Computed values

r²SCAN run on tetragonal Sr2Pt3AgSn4 in P-4m2, tetragonal finished: DOS at the Fermi level (SOC included) = 0.41 per eV per atom
r²SCAN run on rhombohedral MgHfSn2 in R-3m, rhombohedral finished: DOS at the Fermi level (SOC included) = 0.36 per eV per atom
r²SCAN run on tetragonal La5In2Sn in I4/mcm, tetragonal finished: DOS at the Fermi level (SOC included) = 0.76 per eV per atom
r²SCAN run on orthorhombic Pr2Pt3Si5 in Ibam, orthorhombic finished: DOS at the Fermi level (SOC included) = 0.20 per eV per atom
r²SCAN run on Ti3PtC in Imma finished: DOS at the Fermi level (SOC included) = 0.34 per eV per atom, SOC-corrected cohesive energy = 6.28 eV per atom
r²SCAN run on tetragonal LaTaRu2 in P4/mmm, tetragonal finished: DOS at the Fermi level (SOC included) = 0.77 per eV per atom, SOC-corrected cohesive energy = 6.17 eV per atom
r²SCAN+rVV10 run on rhombohedral CaHfSb2 in R3m, rhombohedral finished: DOS at the Fermi level (SOC included) = 0.23 per eV per atom
r²SCAN run on orthorhombic WMo3 in Cmmm, orthorhombic finished: DOS at the Fermi level (SOC included) = 0.51 per eV per atom
r²SCAN run on trigonal Ca3Pt2 in P-3m1, trigonal finished: DOS at the Fermi level (SOC included) = 0.38 per eV per atom, SOC-corrected cohesive energy = 4.13 eV per atom
r²SCAN run on monoclinic LaIr2Sn2 in P2_1/m, monoclinic finished: DOS at the Fermi level (SOC included) = 0.64 per eV per atom
r²SCAN run on Hf3MnAl3Si2 in P-62m finished: DOS at the Fermi level (SOC included) = 0.48 per eV per atom, SOC-corrected cohesive energy = 5.13 eV per atom
r²SCAN run on Hf3ZrC2Te2 in P3m1 finished: DOS at the Fermi level (SOC included) = 0.19 per eV per atom
r²SCAN run on monoclinic LaOsGeSi in P2_1/m, monoclinic finished: DOS at the Fermi level (SOC included) = 0.38 per eV per atom
r²SCAN run on orthorhombic Y3Sc4Pt4 in Immm, orthorhombic finished: DOS at the Fermi level (SOC included) = 0.99 per eV per atom, SOC-corrected cohesive energy = 5.47 eV per atom
r²SCAN run on orthorhombic SrAuGa2Sn in Imm2, orthorhombic finished: DOS at the Fermi level (SOC included) = 0.30 per eV per atom
r²SCAN run on tetragonal Ti2Co2Ir2ZnGa in P-4m2, tetragonal finished: DOS at the Fermi level (SOC included) = 0.31 per eV per atom
r²SCAN run on hexagonal Sc6Hf2Zr in P-6m2, hexagonal finished: DOS at the Fermi level (SOC included) = 0.96 per eV per atom, SOC-corrected cohesive energy = 4.60 eV per atom
r²SCAN run on monoclinic Ta2FePt6 in C2/m, monoclinic finished: DOS at the Fermi level (SOC included) = 0.44 per eV per atom, SOC-corrected cohesive energy = 6.19 eV per atom
r²SCAN run on orthorhombic Mg2Au3Zn5 in Cmc2_1, orthorhombic finished: DOS at the Fermi level (SOC included) = 0.24 per eV per atom
r²SCAN+rVV10 run on KCuI2Br6 in P-1 finished: DOS at the Fermi level (SOC included) = 0.17 per eV per atom
r²SCAN run on orthorhombic BaPt3GeP in Cmcm, orthorhombic finished: DOS at the Fermi level (SOC included) = 0.34 per eV per atom
r²SCAN+rVV10 run on monoclinic La6Ge2TeSe3 in C2/m, monoclinic finished: DOS at the Fermi level (SOC included) = 0.35 per eV per atom
r²SCAN run on orthorhombic Ni3Pt in Pmmn, orthorhombic finished: DOS at the Fermi level (SOC included) = 1.21 per eV per atom, SOC-corrected cohesive energy = 4.76 eV per atom
r²SCAN+rVV10 run on monoclinic BiIn2CrS6 in P2_1/m, monoclinic finished: DOS at the Fermi level (SOC included) = 0.09 per eV per atom